DFT results

| compound | symmetry | functional | result |
|---|---|---|---|
| Mo2N contact on InAlP2(001) | - | DFT-r2SCAN | areal energy density of the interface 0.85 J/m^2 |
| BaCuAs2O7 | P21/c | DFT-r2SCAN | C11 59.9 GPa; C12 44.0 GPa; C13 42.3 GPa; C22 128 GPa; C23 44.2 GPa; C33 96.8 GPa |